Computed values

1. Ag2CuSn (P21/m), (010) surface, 9.3 Å film: PET-OMAD-S (machine-learned potential) E_surf 0.9 J m-2
2. Sn5O2(PO4)2 (C2): r2SCAN meta-GGA computed Kane energy at the minimum direct band gap 2.62 eV
3. RbLuI3 (P6_3/mmc): r2SCAN+rVV10 computed bandgap 0.0 eV
4. MoO3·H2O (Cmc2_1): r2SCAN+rVV10 formation energy from the elements -1.6 eV per atom [lab value: MoO3(H2O) (phase not stated): formation enthalpy -1075 kJ/mol (298 K)]
5. SnGePCl (Pmn2_1), two-dimensional structure, number of layers: 1: rev-vdW-DF2 cleavage energy E_cl 0.3 J m-2
6. Li2CdBr4 (Pmn2_1): r2SCAN+rVV10, for one domain at 0 K magnitude of d_33 along [001] 18.6 pC/N
7. ScTaN2 (P63/mmc): r2SCAN meta-GGA formation energy from the elements -1.9 eV per atom
8. La2SbI2 (P-3m1): r2SCAN+rVV10 D_calc 5.52 g/cm³, energy above the convex hull of competing phases -31 meV/atom, atomization energy per atom 4.48 eV per atom, density of states at the Fermi level 0.36 per eV per atom
9. BaSnN2 (I-42d): AFQMC on cohesion (with the RPA's size correction) cohesive energy from auxiliary-field quantum Monte Carlo 4.19 eV per atom, fraction of the cohesive energy due to electron correlation 57 %
10. WC-type MoP, at p = 2 GPa: DFT (PBEsol) intrinsic resistivity at 300 K 10 μΩ·cm
11. rock-salt CaS (Fm-3m), -2% strain applied along the [001] axis: r2SCAN+rVV10 (remark: doubtful) conduction-band effective mass 0.41 mₑ
12. CoV2O4 (Fd-3m), double counting: fixed, kelvin: 600: PBEsol+DMFT at 600 K with a fixed double counting, paramagnetic gap in the paramagnetic DMFT spectral function 0.0 eV, largest persistent on-site moment along one axis in the paramagnetic DMFT solution 2.7 μB, largest instantaneous local magnetic moment along one axis from DMFT 2.79 μB